Simulation summary

We ran r²SCAN on the Lu 4d core level of BaLu2O4 (Pnma) (reference: lutetium, in space group 194) and found that its BE shift is -1.43 eV, its initial-state CLS is -3.39 eV and its screening correction to the initial-state core-level shift is 1.96 eV.